DFT results

Formula; Space group; Theory; dNN(La–La) [Å]; dNN(Ba–Ba) [Å]
La3Ba; No. 166; r2SCAN meta-GGA; 3.76; 3.89